Compound	Space group	Functional	Heat of formation [eV per atom]
NaCa4(BO3)3	Pm	DFT (r2SCAN)	-3.0
AlGaO₃	No. 161	DFT (LDA)	-2.8
Sc₂MgPbO₅	No. 63	DFT-PBEsol	-2.8
UPbBa₂O₆	No. 14	DFT (r2SCAN)	-2.9
PtRu₂W	No. 225	DFT-PBE	0.2
Rh₂MgLa	No. 225	DFT (r2SCAN)	-0.5
TaMo	Pm-3m	DFT-PBEsol	-0.2
WPdAu	Pnma	DFT (r2SCAN)	0.2